First-principles data

orthorhombic SnYGe (Cmcm) by r2SCAN => volume of the unit cell 286.7 Å³, number of atoms in the cell 12
monoclinic AuCuI<sub>4</sub> (P2/c) by HSE06 => volume of the unit cell (12 atoms) 460.3 Å³, volume per atom 38.36 Å³
monoclinic AlIrTi<sub>4</sub> (C2/m) by r2SCAN => volume of the unit cell (Z = 2) 190.6 Å³, volume per atom 15.88 Å³
orthorhombic NiIr<sub>2</sub> (Cmcm) by MACE-MPA-0 (machine-learned potential) => volume of the unit cell 161.4 Å³, number of atoms in the cell 12, volume per atom 13.45 Å³
LaPdAl4 (Pmma) by r2SCAN => volume of the unit cell 233.2 Å³, number of atoms in the cell 12
tetragonal AlNiHf<sub>4</sub> (I422) by PET-OMat-S (machine-learned potential) => volume of the unit cell 228.9 Å³, number of formula units Z 2
α-BiB3O6 (C2) by PBE0 => volume of the unit cell (Z = 2) 236.6 Å³
rhombohedral ordered YSe<sub>0.5</sub>S<sub>0.5</sub> (R-3m) by PBE => volume of the unit cell (hexagonal axes) 271.7 Å³, number of atoms in the cell 12, volume per atom 22.64 Å³